{"formula": "tetragonal W₂B(101)/zinc-blende ZnTe(110) interface", "xc": "r2SCAN+rVV10", "smallest cross-interface atomic separation [Å]": 2.11, "interface dipole (ID) [eV]": 0.05}
{"formula": "tetragonal VNi₃(001)/trirutile MgTa₂O₆(101) interface", "xc": "r2SCAN+rVV10", "smallest cross-interface atomic separation [Å]": 1.84, "interface dipole (ID) [eV]": 0.672}
{"formula": "hexagonal CrSi₂(101̄0)/monoclinic ZrSe₃(001) interface", "xc": "r2SCAN+rVV10", "smallest cross-interface atomic separation [Å]": 2.36}
{"formula": "rutile RuO₂(110)/rhombohedral Sb₂Te₃(0001) interface", "xc": "r2SCAN+rVV10", "smallest cross-interface atomic separation [Å]": 2.18, "interface dipole (ID) [eV]": 0.77}
{"formula": "cubic ZrIr₃(110)/cubic RuSi(110) interface", "xc": "r2SCAN+rVV10", "smallest cross-interface atomic separation [Å]": 2.38, "interface dipole (ID) [eV]": -0.44}
{"formula": "cubic BaMoO₃(100)/trigonal Te(101̄0) interface", "xc": "r2SCAN+rVV10", "smallest cross-interface atomic separation [Å]": 2.68, "interface dipole (ID) [eV]": -1.30}
{"formula": "orthorhombic CaTi₂O₄(001)/orthorhombic InGaN₂(010) [wurtzite (10-10)] interface", "xc": "r2SCAN+rVV10", "smallest cross-interface atomic separation [Å]": 1.80, "interface dipole (ID) [eV]": -1.15}
{"formula": "orthorhombic NiSi(011)/orthorhombic SrCaSn(101) interface", "xc": "r2SCAN+rVV10", "smallest cross-interface atomic separation [Å]": 2.60, "interface dipole (ID) [eV]": 2.11}
{"formula": "P63/mmc Co(0001) on Fm-3m MgS(100)", "xc": "r2SCAN+rVV10", "smallest cross-interface atomic separation [Å]": 2.42, "interface dipole (ID) [eV]": 1.79}
{"formula": "cubic FeNi₃(111)/orthorhombic AlTaO₄(010) interface", "xc": "r2SCAN+rVV10", "smallest cross-interface atomic separation [Å]": 1.99, "interface dipole (ID) [eV]": 1.07}
{"formula": "Fd-3m Si(111) on Fm-3m CaF2(111)", "xc": "r2SCAN+rVV10", "smallest cross-interface atomic separation [Å]": 3.36}
{"formula": "tetragonal TaAs(001)/orthorhombic Bi₂O₂S(021) interface", "xc": "r2SCAN+rVV10", "smallest cross-interface atomic separation [Å]": 1.78, "interface dipole (ID) [eV]": 0.78}
{"formula": "tetragonal NbAs(001)/tetragonal TiAl(101) interface", "xc": "r2SCAN+rVV10", "smallest cross-interface atomic separation [Å]": 2.69}
{"formula": "hexagonal InN(112̄0)/cubic InP(100) interface", "xc": "r2SCAN+rVV10", "smallest cross-interface atomic separation [Å]": 1.77}
{"formula": "C2/m CoGe(001) on P-4m2 AlGaAs2(001) [zincblende (100)]", "xc": "r2SCAN+rVV10", "smallest cross-interface atomic separation [Å]": 2.33}
{"formula": "Pbca ZnSb(010) on C2/m BiS2(10-1)", "xc": "r2SCAN+rVV10", "smallest cross-interface atomic separation [Å]": 2.23}
{"formula": "Fd-3m C(111) on P42/m PdS(110)", "xc": "r2SCAN+rVV10", "smallest cross-interface atomic separation [Å]": 1.82}
{"formula": "bcc Na(111)/orthorhombic CaNb₂O₄(010) interface", "xc": "r2SCAN+rVV10", "smallest cross-interface atomic separation [Å]": 2.20, "interface dipole (ID) [eV]": 0.319}
{"formula": "TaN(112̄0) [P6̄2m]/hexagonal C(0001) interface", "xc": "r2SCAN+rVV10", "smallest cross-interface atomic separation [Å]": 3.13}
{"formula": "rock-salt InTe(100)/cubic MgTe₂(100) interface", "xc": "r2SCAN+rVV10", "smallest cross-interface atomic separation [Å]": 3.01, "interface dipole (ID) [eV]": -0.18}
{"formula": "P-3m1 PtSe2(0001) on Pnma SrV2O6(100)", "xc": "r2SCAN+rVV10", "smallest cross-interface atomic separation [Å]": 2.90, "interface dipole (ID) [eV]": -1.36}
{"formula": "hexagonal WN(101̄0)/trigonal La₂O₃(0001) interface", "xc": "r2SCAN+rVV10", "smallest cross-interface atomic separation [Å]": 1.90, "interface dipole (ID) [eV]": 1.15}
{"formula": "CsCl-type NdHg(100)/brownmillerite-type Ca₂Al₂O₅(110) interface", "xc": "r2SCAN+rVV10", "smallest cross-interface atomic separation [Å]": 2.37, "interface dipole (ID) [eV]": 2.55}
{"formula": "fluorite-type PtIn₂(111)/hexagonal ZnS(0001)A [4H polytype] interface", "xc": "r2SCAN+rVV10", "smallest cross-interface atomic separation [Å]": 2.33, "interface dipole (ID) [eV]": -0.96}
{"formula": "monoclinic BiSe₂(100)/cubic GaSb(110) interface", "xc": "r2SCAN+rVV10", "smallest cross-interface atomic separation [Å]": 2.41}
{"formula": "orthorhombic HfSi₂(010)/body-centered tetragonal In(001) interface", "xc": "r2SCAN+rVV10", "smallest cross-interface atomic separation [Å]": 2.68}
{"formula": "Pm-3m YPt3(100) on P63/mmc InSe(0001)", "xc": "r2SCAN+rVV10", "smallest cross-interface atomic separation [Å]": 2.43, "interface dipole (ID) [eV]": -1.00}
{"formula": "hexagonal Be(0001)/monoclinic V₂O₅(001) interface", "xc": "r2SCAN+rVV10", "smallest cross-interface atomic separation [Å]": 1.49, "interface dipole (ID) [eV]": -1.86}
{"formula": "Pm-3m TaIr3(100) on P63/mmc GaSe(0001)", "xc": "r2SCAN+rVV10", "smallest cross-interface atomic separation [Å]": 2.48, "interface dipole (ID) [eV]": 0.587}
{"formula": "Pm-3m YB6(110) on P42/nmc HfO2(100)", "xc": "r2SCAN+rVV10", "smallest cross-interface atomic separation [Å]": 1.46, "interface dipole (ID) [eV]": 2.32}
{"formula": "cubic TbHg(100)/tetragonal SnO(001) interface", "xc": "r2SCAN+rVV10", "smallest cross-interface atomic separation [Å]": 3.32, "interface dipole (ID) [eV]": -0.71}
{"formula": "R-3m SrSn2As2(0001) on P63/mmc SrIn2P2(0001)", "xc": "r2SCAN+rVV10", "smallest cross-interface atomic separation [Å]": 3.30, "interface dipole (ID) [eV]": -1.02}